## La3NbO4Se2F2 in Pnma, O vacancy, site 4c at 0.28 0.25 0.4, in the growth that favours it most
r2SCAN with HSE06 band edges results
remark: further charges may be stable; By its imaginary polar vibration the perfect crystal would distort at 0 K, and these numbers are for the undistorted form
formation energy at the VBM for charge state +2: -1.43 eV
formation energy at the VBM for charge state +1: 0.04 eV
formation energy at the VBM for charge state 0: 1.94 eV